Calculated properties

We ran r2SCAN on Ge1 Na2 O5 Zr1 in P2_1/c and found that its electron effective mass m_n* (density of states) is 0.51 mₑ, its N_c at 300 K is 9.2e+18 cm^-3, its E_CB2 − E_CB1 is 0.58 eV, its m_h* is 1.7 mₑ, its effective hole mass for density of states calculations is 7.4 mₑ and its N_v at 300 K is 5e+20 cm^-3.
We ran HSE06 on a pair made of a Sr substitutional on Hf and a Ta substitutional on Hf in polar orthorhombic hafnium dioxide in Pca2_1 (remark: the host may rearrange around Sr_Hf–Ta_Hf(+1)) and found that its complex binding energy for Sr_Hf^0 + Ta_Hf^+ -> (Sr_Hf–Ta_Hf)^+ (energy released on pairing) is 0.27 eV.